We ran r²SCAN on Ca8Ga2Si (space group C2/m) (remark: metallic, and in good metals electrons carry most of the heat) and found that its B/G is 1.52, its longitudinal wave speed cL is 4.64 km s⁻¹, its speed of sound (transverse waves) is 2.75 km s⁻¹, its Debye sound velocity vD is 3.04 km s⁻¹, its θD is 291 K and its glass limit of κ_lat is 0.58 W m-1 K-1.

When β-Na3PS4 is calculated with r²SCAN, the averaged LO-phonon energy ELO is 24 meV.

We ran r²SCAN on LuYO3 (space group C2) and found that its elastic constant C11 is 256 GPa, its elastic constant C12 is 117 GPa, its elastic constant C13 is 96.5 GPa, its elastic constant C22 is 235 GPa, its elastic constant C23 is 117 GPa and its elastic constant C33 is 256 GPa.

When SrTa2F11 (space group Ibam) is calculated with HSE06, the calculated band gap in one spin channel is 8.07 eV.

We ran r²SCAN on CoPd2Se4 (space group Imma) and found that its net magnetization is 0.00 μ_B/atom.

When Mg5ZnIn4 (space group P4/mmm) is calculated with r²SCAN, the hyperbolic spectral bandwidth Δ(ħω) is 0.00 eV and the mean imaginary dielectric constant ε₂ due to interband transitions at wavelengths of 800 to 2500 nm is 27.

When LaTaIr (space group P4/nmm) is calculated with r²SCAN, the 5d orbital population per La atom (occupied states) is 2.3, the band center ε_5d − EF of occupied La states is -1.75 eV, the 4f orbital population per La atom (occupied states) is 0.1, the band center ε_4f − EF of occupied La states is -1.62 eV, the 5d orbital population per Ta atom (occupied states) is 3.9 and the band center ε_5d − EF of occupied Ta states is -2.82 eV.

When a (103)-oriented W4Mo surface (space group I4/mmm) is calculated with r²SCAN, the γ_surf is 3.76 J/m^2.